La2Pd3Zn4Sn in P-4m2 | DFT-r2SCAN | conventional cell volume: 201.1 Å³ | number of formula units Z: 1